Calculated properties

Compound; Symmetry; Theory; Result
Rb3HoEr2O6; C2/m; r²SCAN shifted to the HSE06 gap; "static refractive index n(0) 1.82; high-frequency dielectric constant ε∞ 3.33; index of refraction n for 589 nm light 1.85; long-wavelength birefringence 0.058; birefringence (λ = 589 nm) 0.062; reciprocal dispersive power 43"
cesium sodium lanthanum chloride (Cs2NaLaCl6); C2/m, no. 12; r²SCAN+rVV10 shifted to the HSE06 gap; "static refractive index n(0) 1.65; high-frequency dielectric constant ε∞ 2.73; index of refraction n for 589 nm light 1.67; long-wavelength birefringence 0.005; birefringence (λ = 589 nm) 0.005; reciprocal dispersive power 46"
Ca3AsBr2Cl; P4/mmm, no. 123; r²SCAN+rVV10 shifted to the HSE06 gap; "static refractive index n(0) 2.10; high-frequency dielectric constant ε∞ 4.43; index of refraction n for 589 nm light 2.27; long-wavelength birefringence 0.030; birefringence (λ = 589 nm) 0.049; direct absorption onset at α = 1 μm⁻¹ 2.53 eV"
Rb2PbP4O12; I-4, no. 82; r²SCAN shifted to the HSE06 gap with spin–orbit coupling; "static refractive index n(0) 1.63; high-frequency dielectric constant ε∞ 2.67; index of refraction n for 589 nm light 1.65; long-wavelength birefringence 0.022; birefringence (λ = 589 nm) 0.024; reciprocal dispersive power 50"
Na4Ce3PuS8; R-3m, no. 166; r²SCAN shifted to the HSE06 gap; "static refractive index n(0) 2.07; high-frequency dielectric constant ε∞ 4.29; index of refraction n for 589 nm light 2.14; long-wavelength birefringence 0.146; birefringence (λ = 589 nm) 0.179; reciprocal dispersive power 18"
C7H10O5; P21; r²SCAN+rVV10 shifted to the HSE06 gap; "static refractive index n(0) 1.60; high-frequency dielectric constant ε∞ 2.56; index of refraction n for 589 nm light 1.61; long-wavelength birefringence 0.028; birefringence (λ = 589 nm) 0.030; reciprocal dispersive power 70"
C8H8N2O; P-1, no. 2; r²SCAN+rVV10 shifted to the HSE06 gap; "static refractive index n(0) 1.82; high-frequency dielectric constant ε∞ 3.30; index of refraction n for 589 nm light 1.89; long-wavelength birefringence 0.537; birefringence (λ = 589 nm) 0.643; reciprocal dispersive power 15"
NaNd2RuO6; P2_1/c, no. 14; r²SCAN shifted to the HSE06 gap; "static refractive index n(0) 2.21; high-frequency dielectric constant ε∞ 4.89; index of refraction n for 589 nm light 2.32; long-wavelength birefringence 0.059; birefringence (λ = 589 nm) 0.066; reciprocal dispersive power 12"
Tl3GeF7; Cm; r²SCAN+rVV10 shifted to the HSE06 gap; "static refractive index n(0) 1.77; high-frequency dielectric constant ε∞ 3.14; index of refraction n for 589 nm light 1.81; long-wavelength birefringence 0.073; birefringence (λ = 589 nm) 0.087; reciprocal dispersive power 26"
TiOCl3; P2_1, no. 4; r²SCAN+rVV10 shifted to the HSE06 gap; "static refractive index n(0) 1.91; high-frequency dielectric constant ε∞ 3.66; index of refraction n for 589 nm light 1.98; long-wavelength birefringence 0.183; birefringence (λ = 589 nm) 0.203; reciprocal dispersive power 18"
Ba3In2Se6; C2/c, no. 15; r²SCAN+rVV10 shifted to the HSE06 gap; "static refractive index n(0) 2.41; high-frequency dielectric constant ε∞ 5.80; index of refraction n for 589 nm light 2.58; long-wavelength birefringence 0.079; birefringence (λ = 589 nm) 0.097; reciprocal dispersive power 9.7"
GeTaF7; P21; r²SCAN+rVV10 shifted to the HSE06 gap; "static refractive index n(0) 1.68; high-frequency dielectric constant ε∞ 2.81; index of refraction n for 589 nm light 1.70; long-wavelength birefringence 0.016; birefringence (λ = 589 nm) 0.015; reciprocal dispersive power 43"
Tl2Sr(TeO3)2; C2/m, no. 12; r²SCAN+rVV10 shifted to the HSE06 gap; "static refractive index n(0) 2.10; high-frequency dielectric constant ε∞ 4.42; index of refraction n for 589 nm light 2.20; long-wavelength birefringence 0.147; birefringence (λ = 589 nm) 0.164; direct absorption onset at α = 1 μm⁻¹ 2.94 eV"
CaSnSe2; R-3m, no. 166; r²SCAN+rVV10 shifted to the HSE06 gap; "static refractive index n(0) 3.00; high-frequency dielectric constant ε∞ 9.02; index of refraction n for 589 nm light 3.46; long-wavelength birefringence 0.005; birefringence (λ = 589 nm) 0.080; direct absorption onset at α = 1 μm⁻¹ 1.93 eV"
C6H6AgClO4; Cmcm, no. 63; r²SCAN+rVV10 shifted to the HSE06 gap; "static refractive index n(0) 1.82; high-frequency dielectric constant ε∞ 3.32; index of refraction n for 589 nm light 1.87; long-wavelength birefringence 0.120; birefringence (λ = 589 nm) 0.149; reciprocal dispersive power 26"
LuTeBr; Pmmn, no. 59; r²SCAN+rVV10 shifted to the HSE06 gap; "static refractive index n(0) 2.43; high-frequency dielectric constant ε∞ 5.89; index of refraction n for 589 nm light 2.64; long-wavelength birefringence 0.316; birefringence (λ = 589 nm) 0.482; direct absorption onset at α = 1 μm⁻¹ 2.93 eV"